DFT results

When Cu4Te2SeS (I-42m) is calculated with r²SCAN+rVV10, the atomic volume is 21.2 Å³ per atom. We ran r²SCAN on La6Zn5Sn (Cmmm) and found that its rigidity modulus is 20.8 GPa, its Young's modulus E is 54.6 GPa, its Poisson's ratio σ is 0.31, its D_calc is 6.45 g/cm^3, its hydrostatic bulk modulus is 48.6 GPa and its universal anisotropy is 1.1. When Ce3ONSe2 (C2/m) is calculated with r²SCAN, the cohesive energy is 6.03 eV per atom and the D_calc is 6.34 g/cm^3. We ran r²SCAN on IrPdSb (P21/m) and found that its volume-normalized absorption cross section of a small nanosphere in water (400–700 nm) is 13 μm²/μm³ and its volume-normalized absorption cross section of a small nanosphere in water (700–1350 nm) is 3.7 μm²/μm³. When SrCuGa3 (I4mm) is calculated with r²SCAN, the position of the reflectivity dip is 400 nm and the reflectance at the dip is 50 %. We ran r²SCAN on Ba2In3Ge (Cm) (remark: metallic, and in good metals electrons carry most of the heat) and found that its ratio of bulk modulus to shear modulus is 1.74, its longitudinal sound velocity is 3.17 km/s, its vt is 1.81 km/s, its Debye sound velocity vD is 2.01 km/s, its Debye temperature θD is 189 K and its lower limit of lattice thermal conductivity is 0.38 W/mK. When InGaTeO6 (P-31c) is calculated with r²SCAN, the static εr is 11.3. We ran SCAN on α-Sr2VO4 (I4/mmm) (remark: the magnetic order is undecided) and found that its largest atom-resolved magnetic moment is 0.78 Bohr magnetons, its magnetization is 0.13 T, its absolute value of the spin polarization at EF is 98 % and its energetic preference for ferromagnetism over the lowest-lying alternative ordering is -1 meV per magnetic atom. When a (0001)-oriented apatite-type Ba2La3Si3O12F surface (top layer half a layer of Ba, then 3 O, La3Si3O6F, 3 O, 2 Ba and 3 O) is calculated with r²SCAN, the Ba surface-atom displacement along the outward normal, referenced to the slab center is -0.10 angstrom. When CsLi3(NO3)4 (R32) is calculated with r²SCAN, the mean Cs Bader volume is 29.6 Å3, the mean Li Bader volume is 3.5 Å3, the mean N Bader volume is 5.7 Å3 and the mean O Bader volume is 15.2 Å3. We ran GGA-PBEsol on In3AlNSb3 (Cm) and found that its enthalpy of formation is -0.06 eV per atom. We ran GW (G₀W₀@r²SCAN) on LiPrO2 (P21/c) (remark: 4f levels left out) and found that its theoretical Eg (direct) is 6.02 eV, its quasi-particle pole strength at the valence band top is 0.76 and its quasiparticle renormalization factor Z at the CBM is 0.83. We ran r²SCAN+rVV10 on RbK3Ag2As2 (Pm) and found that its electron band mass is 0.41 m0. When Mg8Pd2Si (C2/m) is calculated with r²SCAN, the ωp is 5.11 eV, the rms Fermi velocity ⟨v_F²⟩^(1/2) is 7.78 ×10⁵ m/s, the ρλ is 15.3 ×10⁻¹⁶ Ω m², the smallest intraband plasma frequency is 4.49 eV, the maximum Drude plasma frequency is 5.81 eV and the ρ × λ (best axis) is 11.9 ×10⁻¹⁶ Ω m². When C14H6CrO6S (P-1) is calculated with r²SCAN+rVV10, the n-type DOS effective mass is 8.9 m0, the NC (300 K) is 6.7e+20 cm⁻³, the spacing of the two lowest CBs is 0.06 eV, the valence-band hole effective mass is 14 m0, the DOS effective mass m*_DOS (holes) is 7.2 m0 and the effective density of states in the valence band at 300 K is 4.9e+20 cm⁻³. When RaSr2(PO4)2 (R-3m) is calculated with r²SCAN, the enthalpy of formation is -3.10 eV per atom.